{"compound": "CrIr₃ intermetallic", "space_group": "Pm3̄m", "method": "r2SCAN, from the Fermi surface", "mean intraband plasma frequency [eV]": 7.48}